With mTASK, we obtain for Au5InF8 in I-4 (on the lattice of Ag5InF8) a density of states within about 0.4 eV of the Fermi level of 0.377 states/eV per atom.
With DFT (r2SCAN), we obtain for CoRu3NbTi3 in No. 38 a density of states within about 0.4 eV of the Fermi level of 0.454 states/eV per atom, a spin polarisation near the Fermi level of 32.47 % and a largest spin moment on one atom of 1.624 μB.
With DFT (r2SCAN), we obtain for a neutral Fe vacancy (site 2 of 2) in Fe2LaSi in No. 160 (32-atom supercell) a density of states within about 0.4 eV of the Fermi level of 0.710 states/eV per atom, a spin polarisation near the Fermi level of -29.05 % and a largest spin moment on one atom of 2.638 μB.
With optB88-vdW, we obtain for Ti2NbWCo2 in I4/mmm a density of states within about 0.4 eV of the Fermi level of 1.019 states/eV per atom.
With r2SCAN+rVV10, we obtain for Mo3TiS2Se6 in No. 156 (-4.5% (0001) biaxial strain) a density of states within about 0.4 eV of the Fermi level of 0.193 states/eV per atom.
Calculations on an Al atom occupying a Zn lattice site in ZnPt2LaSi in No. 129 (doped with 12.5% aluminum) with DFT (r2SCAN) yield a density of states within about 0.4 eV of the Fermi level of 0.650 states/eV per atom.
Calculations on a neutral Si vacancy (next to 9 Si, 1 Ti, 2 W and 2 Zr) in W2TiZrSi8 in No. 21 (24-atom supercell) with DFT (r2SCAN) yield a density of states within about 0.4 eV of the Fermi level of 0.305 states/eV per atom.
Calculations on a S atom occupying a N lattice site (next to 3 Hf and 3 Zr) in TiZr4Hf3N8 in No. 166 (1 in every 16 substituted) with HISS yield a density of states within about 0.4 eV of the Fermi level of 0.279 states/eV per atom.
With DFT (LDA), we obtain for Heusler GaMnCo2 in No. 225 a density of states within about 0.4 eV of the Fermi level of 0.697 states/eV per atom, a spin polarisation near the Fermi level of 65.30 % and a largest spin moment on one atom of 2.556 μB. Measurements on it find an ordered moment of 3 μB (L21, for Mn).
Calculations on Ti8C2N3 in No. 12 (at 3 GPa) with DFT (r2SCAN) yield a density of states within about 0.4 eV of the Fermi level of 0.498 states/eV per atom.
Calculations on a Cu atom occupying a Ni lattice site in AgNi2Zr2 in No. 127 (1 in every 12 substituted) with HSEsol yield a density of states within about 0.4 eV of the Fermi level of 0.573 states/eV per atom.
With AM05, we obtain for CuMoO4-III in P-1 (+1% biaxial strain in the (001) plane) a density of states within about 0.4 eV of the Fermi level of 0.409 states/eV per atom and a largest spin moment on one atom of 0.002 μB.
With LAK, we obtain for an Ag atom occupying an Au lattice site in AuSrP in No. 187 (doped with 12.5% silver) a density of states within about 0.4 eV of the Fermi level of 0.189 states/eV per atom.
Calculations on a neutral Mo-on-Fe antisite in Fe4MoMg in No. 216 (24-atom supercell) with DFT (r2SCAN) (remark: doubtful) yield a density of states within about 0.4 eV of the Fermi level of 0.644 states/eV per atom, a spin polarisation near the Fermi level of 19.33 %, a net spin moment of the cell of 29.16 μB and a largest spin moment on one atom of 2.488 μB.
With DFT (r2SCAN), we obtain for a neutral Rh vacancy in Ca6RhPt in P-31c (32-atom cell) a density of states within about 0.4 eV of the Fermi level of 0.594 states/eV per atom.
Calculations on Ti6W3Ni2Pd in Immm with HSEsol yield a density of states within about 0.4 eV of the Fermi level of 0.381 states/eV per atom.
With DFT-PBEsol, we obtain for Cd substituting for Pd (next to 5 Pd and 5 Ti) in Ti3Pd5 in P4/mmm (10% Cd) a density of states within about 0.4 eV of the Fermi level of 0.810 states/eV per atom.
With hybrid DFT (HSE06), we obtain for an Au atom occupying an Ag lattice site in SnAgY2 in No. 123 (1 in every 8 substituted) a density of states within about 0.4 eV of the Fermi level of 0.606 states/eV per atom.
With DFT-PBEsol, we obtain for ScLu3B8 in No. 191 (+2% (11-20) biaxial strain) a density of states within about 0.4 eV of the Fermi level of 0.298 states/eV per atom, an energy relative to the unstrained cell of 12.26 meV/atom and a mean in-plane stress, positive in tension of 8.865 GPa.
Calculations on NbTaS in No. 11 (2/2 superlattice) with HSE06+D3(BJ) yield a density of states within about 0.4 eV of the Fermi level of 0.390 states/eV per atom.
With DFT (r2SCAN), we obtain for Ba2Ga6SiGe in Amm2 (1 + 1 superlattice) (remark: doubtful) a density of states within about 0.4 eV of the Fermi level of 0.218 states/eV per atom.
With hybrid DFT (HSE06), we obtain for a Hg atom occupying an In lattice site (12-fold site) in In5FeLa in No. 123 (1 in every 20 substituted) (remark: not the ground state; doubtful: the cells may be in different spin or electronic states, so their differences needn't come from the stated change) a density of states within about 0.4 eV of the Fermi level of 0.413 states/eV per atom, a spin polarisation near the Fermi level of -4.32 %, a net spin moment of the cell of 10.2 μB and a largest spin moment on one atom of 2.972 μB.
With MVS, we obtain for a neutral Pd vacancy in Ca2Pd3Ga in R-3m (24-atom cell) a density of states within about 0.4 eV of the Fermi level of 0.408 states/eV per atom.
With DFT-PBEsol, we obtain for BiTl2IrO8 in No. 65 a density of states within about 0.4 eV of the Fermi level of 0.338 states/eV per atom, a spin polarisation near the Fermi level of 16.63 % and a largest spin moment on one atom of 0.598 μB.
Calculations on ZrTi5W2Zn4 in I4/mmm with DFT (r2SCAN) yield a density of states within about 0.4 eV of the Fermi level of 0.831 states/eV per atom.
With DFT-PBEsol, we obtain for Al3Sc2SiGe in No. 2 a density of states within about 0.4 eV of the Fermi level of 0.305 states/eV per atom.
With DFT (r2SCAN), we obtain for MoTiW2Se8 in No. 25 a density of states within about 0.4 eV of the Fermi level of 0.296 states/eV per atom.
Calculations on a neutral Si-on-Mo antisite (site 1 of 2) in Nb2Mo3Si10 in Fmmm (45-atom cell) with DFT-PBEsol yield a density of states within about 0.4 eV of the Fermi level of 0.231 states/eV per atom.
With DFT (r2SCAN), we obtain for Sn2AsTe in No. 164 a density of states within about 0.4 eV of the Fermi level of 0.436 states/eV per atom.
With hybrid DFT (HSE06), we obtain for Al substituting for Ge (site 3 of 3) in LiCo6Ge6 in P-31m (1 in 18) a density of states within about 0.4 eV of the Fermi level of 0.278 states/eV per atom.
With BEEF-vdW, we obtain for Ni3Co4Fe in No. 6 a density of states within about 0.4 eV of the Fermi level of 1.085 states/eV per atom, a spin polarisation near the Fermi level of -70.23 % and a largest spin moment on one atom of 2.610 μB.
Calculations on USn3 in P4/mmm (+1.5% biaxial strain in the (110) plane) with DFT (r2SCAN) yield a density of states within about 0.4 eV of the Fermi level of 0.681 states/eV per atom and a largest spin moment on one atom of 2.439 μB.